Calculated properties

Q: What does LDA give for TiHfPb2O6 (Fm-3m, #225)?
A: The formation energy is -2.83 eV per atom.

Q: What does r²SCAN's bands fitted to HSE06's (with spin-orbit coupling) give for wolframite-type MgWO4 (P2/c)?
A: The band gap of the bands used, in HSE06 with spin-orbit coupling is 4.85 eV.

Q: What does r²SCAN-L give for Sn2Ru6Zr3Ge (Immm, #71)?
A: The calculated band gap is 0.00 eV.

Q: What does r2SCAN give for a neutral vacancy on the strontium sublattice (V_Sr) in Al4Sr3O9 (P-1, #2) (Sr-rich chemical potentials, position 2i, (x, y, z) = (0.31, 0.21, 0.46))?
A: The unrelaxed formation energy is 10.74 eV and the change of net moment is 2 μB.

Task: estimate the r2SCAN result for dipotassium peroxide (Immm, #71).
Answer: mean electron effective mass 0.81 electron masses

Task: estimate the r²SCAN+U+rVV10 result for Fe2NaKCl6 (C2/c, #15).
Answer: energy above hull 54 meV/atom and density 2.50 g/cm³

Task: estimate the r2SCAN result for YPtAuAg (I-4m2) (+1% uniaxial strain along [001], other dimensions held).
Answer: lowest optical phonon at the zone centre (negative if imaginary) 84.44 cm⁻¹

Q: What does r²SCAN with HSE06 band edges give for bismuth-site tin (Sn_Bi) in rhombohedral silver bismuth diselenide (R-3m, #166) (growth conditions giving the lowest defect formation energy) (remark: further charges may be stable)?
A: The formation energy with Fermi level at valence band top (charge -1) is 0.75 eV.

Q: What does r2SCAN give for In2Ni2Sc (P4/nmm, #129)?
A: The width of hyperbolic range is 0.00 eV and the mean interband ε2 from 800 to 2500 nm is 42.

Task: estimate the HSE06 result for the niobium(III) nitride(103) surface (I41md, #109) (outermost layer N, subsurface NbN, from the bulk band edges).
Answer: surface ionization energy 4.02 eV

Task: estimate the r2SCAN result for CaLiN (Pnma, #62).
Answer: density 2.39 g/cm³, energy above competing phases -37 meV/atom and cohesive energy 3.59 eV/atom

Q: What does r2SCAN give for Ni6BaB4 (P-3m1, #164)?
A: The mean interband ε2 from 800 to 2500 nm is 27.

Task: estimate the r²SCAN+rVV10 result for PdBaSb3 (Cmcm, #63).
Answer: colour CIELAB (L*) 78, colour CIELAB (a*) 1, colour CIELAB (b*) 2 and colour CIELAB (C*) 2

Q: What does r2SCAN give for PtZn3Sm4Ba4O15 (P63mc, #186)?
A: The mean Bader charge (Ba) is 1.55 e, the mean Bader charge (Sm) is 2.17 e, the mean Bader charge (Zn) is 1.23 e, the mean Bader charge (Pt) is 1.50 e and the mean Bader charge (O) is -1.34 e.

Task: estimate the r2SCAN result for Pt2PdSb (P4/mmm).
Answer: states at the Fermi level per eV per atom of its element (Pt 5d) 0.68, states at the Fermi level per eV per atom of its element (Pd 4d) 0.94, states at the Fermi level per eV per atom of its element (Sb 5s) 0.11 and states at the Fermi level per eV per atom of its element (Sb 5p) 0.85

Task: estimate the r2SCAN result for KGd2CuS4 (Cmcm).
Answer: Neel temperature 8.4 K, mean field temperature 13 K, Curie Weiss temperature -18 K, magnon bandwidth 1.1 meV, fastest magnon speed 0.53 km/s and slowest magnon speed 0.26 km/s